Simulation summary

At the r²SCAN+rVV10 with HSE06 band edges level, the $\mathrm{As_{Se}}$ defect in antimony selenide (Sb$_2$Se$_3$) (C2/m) (Wyck. 4i, x/a = 0.47, y/b = 0, z/c = 0.71) shows an acceptor ionization energy (0/-) of 0.00 eV and a (0/-) acceptor level below the conduction band of 0.83 eV.

According to r²SCAN+rVV10 with HSE06 band edges, Te on Sb's site in zinc-blende GaSb (F-43m) (remark: further charges may be stable) has a (+/0) donor level above the valence band of 0.87 eV and a donor ionization energy (+/0) of 0.00 eV.

At the r²SCAN+rVV10 with HSE06 band edges level, Li on Zn's site in Zn2TeSe (P3m1) (site 1a at 0 0 0) shows an acceptor ionization energy (0/-) of 0.08 eV and a (0/-) acceptor level below the conduction band of 1.42 eV.

At the DFT-HSE06 level, the $\mathrm{P_{Ga}}$ defect in CuPt-ordered GaAs$_{0.5}$P$_{0.5}$ (3a (0, 0, 0)) shows a (2+/+) double donor level above the valence band of 1.01 eV, a (2+/+) double donor level below the conduction band of 0.85 eV, a (+/0) donor level above the valence band of 1.04 eV, a donor ionization energy (+/0) of 0.81 eV, an acceptor ionization energy (0/-) of 1.84 eV and a (0/-) acceptor level below the conduction band of 0.01 eV.

At the r²SCAN with HSE06 band edges level, the $\mathrm{V_{Ga}}$ defect in brownmillerite Sr$_2$ScGaO$_5$ (remark: further charges may be stable) shows a (3+/2+) triple donor level above the valence band of 0.03 eV, a (3+/2+) triple donor level below the conduction band of 4.47 eV, a (2+/+) double donor level above the valence band of 0.24 eV, a (2+/+) double donor level below the conduction band of 4.27 eV, a (+/0) donor level above the valence band of 0.82 eV and a donor ionization energy (+/0) of 3.68 eV.

According to r²SCAN with HSE06 band edges, the $\mathrm{Cu_{Ba}}$ defect in CBTS (BaCu$_2$SnS$_4$) (P3$_1$21) has an acceptor ionization energy (0/-) of 0.07 eV and a (0/-) acceptor level below the conduction band of 1.53 eV.

At the r²SCAN with HSE06 band edges level, the $\mathrm{Cl_{O}}$ defect in gallium vanadate (GaVO$_4$) (C2/m) (Wyck. 4i, x/a = 0.14, y/b = 0, z/c = 1.0) (remark: further charges may be stable) shows a (+/0) donor level above the valence band of 2.49 eV and a donor ionization energy (+/0) of 1.22 eV.

At the DFT-r2SCAN level, Ga on Si's site in amorphous Si3N4 (mean over sites) (remark: the same calculation in HSE06 failed its lab check in oxides; a learned potential made the glass) shows an acceptor ionization energy (0/-) of 0.22 eV, a (-/2-) double acceptor level above the valence band of 2.58 eV, a (2-/3-) triple acceptor level above the valence band of 3.10 eV and a (-/3-) transition level above the valence band of 2.84 eV.